DFT results

GGA-PBEsol run on cubic NpP [Pm3̄m] finished: bulk elastic modulus = 119 GPa
r²SCAN run on monoclinic Th₂C₂Bi [C2/c] finished: bulk elastic modulus = 89 GPa
r²SCAN run on AgPdF4 [C2/m] finished: bulk elastic modulus = 64 GPa
r²SCAN run on hexagonal MoRe₃C₂ [P6̄m2] finished: bulk elastic modulus = 396 GPa
r²SCAN run on monoclinic Y₄RhGa [C2/c] finished: bulk elastic modulus = 53 GPa
r²SCAN run on orthorhombic Ba₅HfN₄F₂ [Amm2] finished: bulk elastic modulus = 60 GPa
r²SCAN run on AuIrSe2 [R-3m] finished: bulk elastic modulus = 106 GPa
HSE run on BaPt [P63/mmc] finished: bulk elastic modulus = 52 GPa
PET-OMat-S (machine-learned potential) run on cubic YPtPdIn [F4̄3m] finished: bulk elastic modulus = 113 GPa
r²SCAN run on Hf2CrMn3 [R-3m] finished: bulk elastic modulus = 83 GPa
r2SCAN+rVV10 run on hexagonal Ba₃Sr₃Sb₂N₂ [P6₃/mmc] finished: bulk elastic modulus = 41 GPa
r²SCAN run on monoclinic GdICl₂ [P2₁/m] finished: bulk elastic modulus = 17 GPa
r²SCAN run on rhombohedral Ba₄SrHf₅O₁₅ [R3̄m] finished: bulk elastic modulus = 172 GPa
PET-OMAD-S (machine-learned potential) run on trigonal Ta₃NbMo₂C₆ [P3m1] finished: bulk elastic modulus = 306 GPa
r²SCAN run on Ruddlesden-Popper SrLa₂Al₂O₇ [I4/mmm] finished: bulk elastic modulus = 177 GPa; vs observed: bulk modulus = 137 GPa
GGA-PBEsol run on Ag2InAlSeS3 [P1] finished: bulk elastic modulus = 65 GPa